Computed values

* Sc₄FeSi in I422: DFT (r2SCAN) bulk modulus B 76 GPa
* α-DyAl₃: DFT (r2SCAN) energy of the highest-frequency phonon mode 38 meV
* LaPdPtZn in R3m: DFT (r2SCAN) D(EF) with spin-orbit interaction 0.39 per eV per atom
* GeSi₃ in I4̄2d: QSGW with the vertex quasiparticle band gap from QSGW including vertex corrections 1.28 eV, minimum direct band gap from QSGW with vertex corrections 1.37 eV
* La2Al2Ge in Cmcm: DFT (r2SCAN) (remark: metallic, and in good metals electrons carry most of the heat) B/G ratio 1.47, longitudinal speed of sound 4.96 km/s, shear sound velocity 2.97 km/s, Debye-averaged speed of sound 3.28 km/s, θ_Debye 330 K, lower limit of lattice thermal conductivity 0.69 W m-1 K-1
* Cu2MoO4 in Fddd: DFT (r2SCAN) hole Fröhlich parameter αh 1.35, polaron binding energy for holes 52 meV, h⁺ polaron eff. mass 2.0 m_e, mean longitudinal optical phonon energy 38 meV
* (NH₄)₂PO₃F·H₂O in P2₁/c: r2SCAN+rVV10 n(N 2p) per atom summed over filled states 4.3, barycentre of the filled part of the N 2p band referenced to the valence band edge Ev -6.41 eV, n(H 1s) per atom summed over filled states 0.4, barycentre of the filled part of the H 1s band referenced to the valence band edge Ev -6.61 eV, n(P 3p) per atom summed over filled states 1.1, barycentre of the filled part of the P 3p band referenced to the valence band edge Ev -4.45 eV
* La₂NiO₄ in I4/mmm: PBEsol+U frequency of the highest polar LO mode 710 cm-1
* YPt₃ contact to 4H-SiC (0001): DFT (r2SCAN) interface energy 1.22 J/m^2
* Ba₃Ir₄Ge₄ in I4̄3m, 193Ir Mössbauer spectrum: DFT (r2SCAN) Ir isomer shift relative to Ir metal -0.45 mm/s
* SrMgF₄ in Cmc2₁: r2SCAN+rVV10 enthalpy of formation -4.08 eV atom⁻¹
* LiLu₂TaO₆ in P2₁/c: DFT (r2SCAN) calculated direct band gap 4.732 eV
* hexagonal WS₂ (0001)/orthorhombic BaAu₂P₄ (001) interface: r2SCAN+rVV10 d_min (film–substrate) 2.89 Å
* K₂ClF₆ in C2/m: hybrid DFT (HSE06) size of the largest magnetic moment inside any fluorine atomic sphere 0.28 μ_B, size of the largest magnetic moment inside any chlorine atomic sphere 0.24 μ_B
* PrNiZn in P6̄2m: DFT (r2SCAN) unscreened free-carrier plasma energy ħω_p 3.65 eV, minimum unscreened plasma energy over polarizations 3.14 eV, lowest plasmon energy 12.64 eV, plasmonic quality factor −ε1/ε2 at 633 nm 0.00, solar absorptance αs (opaque) 36 %, visible transmittance T_vis at a film thickness of 10 nm 20 %
* 2D heterostructure WS₂/PtTeS: r2SCAN+rVV10 Eb 16.3 meV Å⁻², interlayer distance 3.36 Å, interface dipole -0.118 eV
* Pd₄Au in Immm: MACE-MPA-0 (machine-learned potential) volume per atom 16.0 Å^3/atom
* SmMo2SbO9 in C2/c: DFT (r2SCAN) enthalpy of formation -2.39 eV atom⁻¹
* RbTlCu₂F₆ in I422, under an applied pressure of 4 GPa: PBEsol+DMFT calculated bandgap 3.78 eV
* SrCaBiCmO6 in P-1: DFT (r2SCAN) effective mass of electrons 0.60 m_e
* Ge5As2Te8 in P-3m1: r2SCAN+rVV10 mean Bader effective charge QB of Ge 0.42 e, mean Bader effective charge QB of As 0.19 e, mean Bader effective charge QB of Te -0.31 e
* Li₃SmS₃ in R3̄: DFT (r2SCAN) enthalpy of formation -1.82 eV atom⁻¹
* MgFe₂O₄ in Fd3̄m: r2SCAN+U highest spin moment in any atom-centred sphere 4.03 μ_B, E(best non-AM order) − E(best AM order) -15 meV per magnetic atom [expt.: ordered moment 2.48 μB (spinel, for Fe, Fe3+ on octahedral B site, 14 mol% Mg on A sites, neutron diffraction)]
* Ca₄LaO(BO₃)₃ in Cm, lanthanum-site zirconium, under the most favorable growth conditions for the defect: r2SCAN with HSE06 band edges (remark: further charges may be stable) charge-state +1 formation energy (EF at the VB maximum) -2.98 eV